Crystal; Symmetry; Functional; Remark; Result
Sr2PbTiO6; P4mm; LDA; doubtful: it relaxed to a cell whose proportions differ from the given one's by over 8%; "cell volume (Z = 1) 135.6 Å³; volume per atom 13.56 Å³"
TiRu2Si; Fm-3m; optB88-vdW; -; "cell volume 218.1 Å³; number of formula units Z 4; volume per atom 13.63 Å³"